Cd5Mg2Te7 (R3m) (-2.4% strain applied along the [0001] axis) was studied in r²SCAN, where its electron effective mass equals 0.12 mₑ.
ScBiO4 (P2/c) was studied in PBEsol, where its electron effective mass equals 0.35 mₑ.
C12H10Cl3P (C2/c) was studied in r2SCAN+rVV10, where its electron effective mass equals 7.80 mₑ.
Within r²SCAN, IMgNZn (Pnma) is found to have an electron effective mass of 0.25 mₑ.
Within r2SCAN+rVV10, C4H6N4O8 (P-1) is found to have an electron effective mass of 13.00 mₑ.
Within PBEsol+D3, As2MgO4 (C2/m) is found to have an electron effective mass of 0.73 mₑ.
Within PBEsol, SnPb5S2Te4 (Cm) (remark: doubtful) is found to have an electron effective mass of 0.13 mₑ.
Within r²SCAN, BaZrGe3O9 (P-6c2) is found to have an electron effective mass of 0.50 mₑ.
Y2SeO6 (I-42m) (-1% biaxial strain in the (110) plane) was studied in GLLB-SC, where its electron effective mass equals 0.89 mₑ.
Within r²SCAN, MgNa2S4Sn (I-4) is found to have an electron effective mass of 0.39 mₑ.
Within r2SCAN+rVV10, K3Mg2CdCl9 (P-3m1) is found to have an electron effective mass of 0.40 mₑ.
sodium bismuth sulfide (NaBiS2) (R-3m) was studied in r²SCAN, where its electron effective mass equals 0.29 mₑ.
BrHOSr (P63mc) was studied in r²SCAN, where its electron effective mass equals 0.36 mₑ.
AlHO5S (C2/c) was studied in r²SCAN, where its electron effective mass equals 0.50 mₑ.
Within r2SCAN+U, Li3Mn3NiO8 (P-1) is found to have an electron effective mass of 1.20 mₑ.
Within r²SCAN, Hf2N2O (C2/m) is found to have an electron effective mass of 1.80 mₑ.
ordered RbAuSe0.5S0.5 (Amm2) was studied in r2SCAN+rVV10, where its electron effective mass equals 0.42 mₑ.
Within r2SCAN+U+rVV10, CoMnO4 (Pmc21) is found to have an electron effective mass of 1.40 mₑ.
Br4CN2S3 (Pna21) was studied in HSE06+D3(BJ), where its electron effective mass equals 5.11 mₑ.
olivine-type magnesium thioaluminate was studied in r²SCAN, where its electron effective mass equals 0.70 mₑ.
Within HSE06 with spin-orbit coupling where it matters, over all directions, ordered MgGe0.5Si0.5N2 (Pc) is found to have an electron effective mass of 0.32 mₑ.
Nb2S7Sb2 (Imm2) was studied in r2SCAN+rVV10, where its electron effective mass equals 0.77 mₑ.
Cs4Se9Sn3Sr (R3) was studied in r2SCAN+rVV10, where its electron effective mass equals 0.49 mₑ.
Within r2SCAN+rVV10, C19H18N2O (Cc) is found to have an electron effective mass of 18.00 mₑ.